- monoclinic CuO₄Ru (P2₁/c, no. 14): r2SCAN+U number of 3d electrons per copper atom in filled states 9.2, normalized first moment of the occupied Cu 3d projected density of states about EF -3.52 eV, number of 4d electrons per ruthenium atom in filled states 5.5, normalized first moment of the occupied Ru 4d projected density of states about EF -4.71 eV, number of 2p electrons per oxygen atom in filled states 4.8, normalized first moment of the occupied O 2p projected density of states about EF -3.68 eV
- orthorhombic Ga₃La₂Zn₅ (Ibam, no. 72): r²SCAN number of 4s electrons per gallium atom in filled states 1.4, normalized first moment of the occupied Ga 4s projected density of states about EF -6.41 eV, number of 4p electrons per gallium atom in filled states 2.9, normalized first moment of the occupied Ga 4p projected density of states about EF -2.43 eV
- Sc4ZnGa3 (R-3m): r²SCAN number of 3d electrons per scandium atom in filled states 2.0, normalized first moment of the occupied Sc 3d projected density of states about EF -1.85 eV, number of 3d electrons per zinc atom in filled states 9.9, normalized first moment of the occupied Zn 3d projected density of states about EF -7.49 eV, number of 4s electrons per gallium atom in filled states 1.3, normalized first moment of the occupied Ga 4s projected density of states about EF -6.71 eV
- tetragonal FrNa₂NbO₄ (I4̄2m, no. 121): r²SCAN number of 4d electrons per niobium atom in filled states 2.8, occupied Nb 4d band center relative to the valence band maximum -2.39 eV, number of 2p electrons per oxygen atom in filled states 5.0, occupied O 2p band center relative to the valence band maximum -1.29 eV